Simulation summary

crystal	space group	system	functional	remark	result
HoSe2	P4/nmm	electrons	r²SCAN with spin–orbit coupling	The undoped crystal's own electrons and holes change the coefficient by 10 μV/K or more up to 10²¹ per cm³ at 300 K, up to 10²¹ at 600 K and up to 10²¹ at 900 K, and the second set's often at heavier doping and lower temperature too. Those values, of which some even have their sign reversed, hang on the overlap, and on giving electrons and holes the same relaxation time. r2SCAN can close a real gap	S (900 K, doping 1e+18 cm⁻³) 1 μV K⁻¹; S (900 K, doping 1e+19 cm⁻³) 1 μV K⁻¹; S (900 K, doping 1e+20 cm⁻³) 2 μV K⁻¹; S (900 K, doping 1e+21 cm⁻³) 3 μV K⁻¹
Ba-Sr-Sn compound Ba3SrSn2	Ibam	electrons as charge carriers	r²SCAN with spin–orbit coupling	The undoped crystal's own electrons and holes change the coefficient by 10 μV/K or more up to 10¹⁸ per cm³ at 300 K, up to 10¹⁹ at 600 K and up to 10²⁰ at 900 K, and the second set's often at heavier doping and lower temperature too. Those values, of which some even have their sign reversed, hang on the gap, and on giving electrons and holes the same relaxation time. r2SCAN usually makes a gap too narrow	S (900 K, doping 1e+20 cm⁻³) -218 μV K⁻¹; S (900 K, doping 1e+21 cm⁻³) -124 μV K⁻¹
BaCuN	C2/c	electrons	r²SCAN with spin–orbit coupling	The undoped crystal's own electrons and holes change the coefficient by 10 μV/K or more up to 10¹⁹ per cm³ at 300 K, up to 10²⁰ at 600 K and up to 10²⁰ at 900 K, and the second set's often at heavier doping and lower temperature too. Those values hang on the gap, and on giving electrons and holes the same relaxation time. r2SCAN can close a real gap. HSE06 gives these bands a gap of 0.55 eV	S (900 K, doping 1e+18 cm⁻³) -76 μV K⁻¹; S (900 K, doping 1e+19 cm⁻³) -78 μV K⁻¹; S (900 K, doping 1e+20 cm⁻³) -90 μV K⁻¹
barium lanthanum magnesium oxide (BaLa2MgO5)	Immm	holes in the valence band	HSE06 with spin–orbit coupling	-	S (900 K, doping 1e+18 cm⁻³) 827 μV K⁻¹; S (900 K, doping 1e+19 cm⁻³) 629 μV K⁻¹; S (900 K, doping 1e+20 cm⁻³) 430 μV K⁻¹; S (900 K, doping 1e+21 cm⁻³) 233 μV K⁻¹
copper molybdenum oxide (Cu4Mo5O17)	P-1	holes in the valence band	r²SCAN with spin–orbit coupling	The undoped crystal's own electrons and holes change the coefficient by 10 μV/K or more up to 10¹⁸ per cm³ at 600 K and up to 10²⁰ at 900 K, and the second set's often at heavier doping and lower temperature too. Those values, of which some even have their sign reversed, hang on the gap, and on giving electrons and holes the same relaxation time. r2SCAN usually makes a gap too narrow. HSE06 gives these bands a gap of 1.66 eV; The holes are so heavy that they may hop rather than move in bands, which the calculation assumes	S (900 K, doping 1e+18 cm⁻³) -171 μV K⁻¹; S (900 K, doping 1e+19 cm⁻³) 69 μV K⁻¹; S (900 K, doping 1e+20 cm⁻³) 381 μV K⁻¹; S (900 K, doping 1e+21 cm⁻³) 204 μV K⁻¹
calcium ferrite-type Al2MgO4	-	holes in the valence band	r²SCAN with spin–orbit coupling	-	S (900 K, doping 1e+18 cm⁻³) 855 μV K⁻¹; S (900 K, doping 1e+19 cm⁻³) 656 μV K⁻¹; S (900 K, doping 1e+20 cm⁻³) 458 μV K⁻¹; S (900 K, doping 1e+21 cm⁻³) 259 μV K⁻¹
In2Se2Te	C2/m	holes in the valence band	HSE06 with spin–orbit coupling	-	S (900 K, doping 1e+18 cm⁻³) 412 μV K⁻¹; S (900 K, doping 1e+19 cm⁻³) 417 μV K⁻¹; S (900 K, doping 1e+20 cm⁻³) 221 μV K⁻¹; S (900 K, doping 1e+21 cm⁻³) 53 μV K⁻¹
yttrium magnesium selenide (Y2MgSe4)	Fd-3m	electrons as charge carriers	HSE06 with spin–orbit coupling	-	S (900 K, doping 1e+18 cm⁻³) -512 μV K⁻¹; S (900 K, doping 1e+19 cm⁻³) -317 μV K⁻¹; S (900 K, doping 1e+20 cm⁻³) -143 μV K⁻¹